[r2SCAN0] GeSi2 in P-3m1, +2.4% biaxial strain parallel to (0001): calculated VBM–CBM gap = 1.5 eV
[HSE06+SOC] Bi2Ge2S5 in P-3m1: n_i at 300 K = 1.1e+14 cm⁻³, n_i at 600 K = 1.7e+17 cm⁻³, n_i at 900 K = 2.7e+18 cm⁻³
[r2SCAN+U] NiUO4 in Imma, 600 K: median mean free path of heat carriers = 7.9 nm, median group velocity v_g of the heat carriers = 2.7 km/s, κ-weighted median phonon relaxation time = 2.9 ps
[r²SCAN] Fe3Pt5 in Cmmm: plasma frequency ω_p = 2.93 eV, rms Fermi velocity ⟨v_F²⟩^(1/2) = 3.39 ×10⁵ m/s, interconnect figure of merit ρλ = 21.5 ×10⁻¹⁶ Ω m², minimum plasma frequency = 2.76 eV, maximum plasma energy ħω_p = 3.11 eV, resistivity scaling figure of merit ρλ for the best axis = 18.7 ×10⁻¹⁶ Ω m²